We ran DFT (PBEsol) on KNaHCl (space group I-4m2) and found that its cell volume (16 atoms) is 369.3 Å³.

We ran DFT (PBEsol) on L12 YAl3 (space group Pm-3m) and found that its cell volume (4 atoms) is 75.10 Å³ and its volume per atom is 18.77 Å³.

We ran PET-MAD-S 1.6+D3(BJ) (machine-learned potential) on AlB7As8 (space group Pmm2) and found that its cell volume is 303.3 Å³, its number of atoms in the cell is 16 and its volume per atom is 18.95 Å³.

When alpha-Bi2SeO5 (space group Aem2) is calculated with MACE-MPA-0+D3(BJ) (machine-learned potential), the cell volume (64 atoms) is 1033 Å³.

When AuCu5Mg8Ge2 (space group C2/m) is calculated with SevenNet-0 (machine-learned potential), the cell volume (Z = 2) is 537.4 Å³.

We ran DFT (PBEsol) on CaSrSi4 (space group P-3m1) and found that its cell volume (6 atoms) is 130.6 Å³ and its volume per atom is 21.77 Å³.

We ran r2SCAN+rVV10 on SnBaSeS (space group P21/c) and found that its cell volume is 477.9 Å³, its number of atoms in the cell is 16 and its volume per atom is 29.87 Å³.

We ran SevenNet-0 (machine-learned potential) on NbCaBa2O6 (space group C2/m) and found that its cell volume is 318.9 Å³ and its number of atoms in the cell is 20.

We ran r2SCAN+SOC on MgHg7SSe7 (space group P3m1) and found that its cell volume is 455.1 Å³ and its number of formula units Z is 1.

We ran r2SCAN+rVV10 on PbP2F12 (space group P-4m2) and found that its cell volume is 209.8 Å³ and its number of formula units Z is 1.

When Sn3Zn3Cu6Se4S8 (space group Cm) is calculated with r2SCAN meta-GGA, the cell volume (Z = 2) is 999.8 Å³ and the volume per atom is 20.83 Å³.

We ran DFT-LDA on ScCaSe2 (space group P4/mmm) and found that its cell volume is 85.51 Å³ and its number of atoms in the cell is 4.

When MgBaSi3 (space group I-4m2) is calculated with HSE06 hybrid DFT, the cell volume is 222.7 Å³, the number of atoms in the cell is 10 and the volume per atom is 22.27 Å³.

We ran DFT (PBEsol) on Ba2NbO4 (space group I4/mmm) and found that its cell volume (Z = 2) is 219.7 Å³.

When AlIn2P3 (space group I-4m2) is calculated with HSE06 hybrid DFT, the cell volume is 285.7 Å³ and the number of formula units Z is 2.

We ran DFT (PBEsol) on Si2CGe (space group R3m) and found that its cell volume (hexagonal axes) is 177.8 Å³ and its number of formula units Z is 3.